Calculations on the (010) surface of HgZnSe2 (Cm) (8.3 Å film) with r2SCAN+rVV10 yield a surface ionization potential of 5.77 eV.
With r2SCAN, we obtain for InPt₄Nd (F4̄3m, No. 216) a stiffness matrix element C11 of 224 GPa, a stiffness matrix element C12 of 143 GPa and a stiffness matrix element C44 of 65.0 GPa.
With r2SCAN, we obtain for Ti2InN (R-3m) an electronic DOS in a window of about ±0.2 eV centered on the Fermi energy of 0.587 states/eV per atom and an average Fermi velocity of 2.642 10⁵ m/s.
Calculations on BiInPdNi₃ (P6̄m2, No. 187) with r2SCAN yield a D_calc of 10.84 g/cm^3, an average nearest-neighbor distance ⟨dNN⟩ of 2.546 angstrom, an a-axis length of 4.465 angstrom, a c-axis length of 5.378 angstrom and an avg. NN distance at the Pd site (11 neighbors) of 2.805 angstrom.
With r2SCAN, we obtain for Y3Sc3CoIn2 (P-62m) a mean atomic spin moment of cobalt including its induced spin density of 2.13 μ_B.
With r2SCAN+rVV10, we obtain for P3̄m1 SnSe₂(0001) on top of P6₃/mmc MoSe₂(0001) a work of separation of 0.274 J m-2, a shortest film–substrate distance of 3.60 angstrom and an interface dipole barrier of 0.171 eV.
Calculations on Ce₂CaPN₅ (I4/mcm, No. 140) with r2SCAN yield an effective mass of electrons of 9.70 m₀.
With r2SCAN, we obtain for AuNi₄Ho (F4̄3m, No. 216) a shortest Ni–Ni distance of 2.42 angstrom, a minimum holmium–nickel bond distance d_min of 2.86 angstrom and a minimum nickel–gold bond distance d_min of 2.86 angstrom.